DFT results

Rb4BeAs2 in R-3m, no. 166 by r2SCAN+rVV10 => energy above hull (E_hull) 0.0 meV/atom, atomisation energy per atom 2.44 eV per atom, ρ 3.16 g/cm³
tantalum arsenide in I41md, no. 109, 300 K by r2SCAN => frequency at 50% cumulative lattice thermal conductivity 72 cm^-1, frequency at 90% cumulative lattice thermal conductivity 133 cm^-1
SrMg6Zn4 in P-6m2, no. 187 by LAK => mean density of states in a window of roughly ±0.4 eV centred on E_F 0.346 states/eV per atom
(110) FrPbSb surface in C2/m, no. 12, t_film = 8.6 Å by PBEsol => surface IP 3.5 eV
FeNb4S8 in P63/mmc, (0001) surface, ending in half a plane of Fe over 4 S by r2SCAN => E_vac − E_F 4.8 eV
Ta2Ru3Rh3 in Pmmm, no. 47 by r2SCAN => average Bader volume per Ta atom 12.1 Å3, average Bader volume per Ru atom 15.2 Å3, average Bader volume per Rh atom 15.3 Å3
ScTi2Ir9 in P4/mmm by r2SCAN => D(E_F) with spin-orbit interaction 0.83 per eV per atom, cohesion energy calculated with SO coupling 6.63 eV per atom
rock-salt europium selenide by AM05 => isotropic shear modulus 35.3 GPa, isotropic Young's modulus 85.2 GPa, aggregate Poisson's ratio 0.209, elastic stiffness coefficient c11 132 GPa, elastic stiffness coefficient c12 7.2 GPa, elastic stiffness coefficient c13 7.2 GPa; vs observed: C11 = 116 GPa (cubic, 77 K), C12 = 12 GPa (cubic, 77 K)
CoBiS3 in C2/m by LDA => atomic volume 21 Å3/atom
anorthite (CAS2) in P-1, no. 2, Mg replacing Al (Mg_Al), site multiplicity 2, Wyckoff letter i, coordinates 0.02, 0.78, 0.56 by r2SCAN with HSE06 band edges (remark: further charges may be stable) => emission FWHM at 300 K for electron capture in charge state 0 0.88 eV
Zr2AgSi in P4/mmm by PET-MAD-S 1.6 (machine-learned potential) => elastic stiffness coefficient c44 58.86 GPa, Poisson's ratio (Voigt–Reuss–Hill average) 0.402, polycrystalline longitudinal elastic wave velocity v_l 4.547 km s⁻¹, polycrystalline transverse sound velocity 1.845 km s⁻¹, Debye temperature derived from elastic moduli 235.2 K
Fe9Sn2Si in Immm, no. 71 by MVS => mean density of states in a window of roughly ±0.4 eV centred on E_F 0.706 states/eV per atom, spin polarization around the Fermi energy -53.47 %, max. atomic spin moment m_s 2.786 μB